DFT results

## BaBi₂S₄ in Cmcm
r2SCAN+rVV10 results
occupied S 3p band center relative to the valence band maximum: -1.99 eV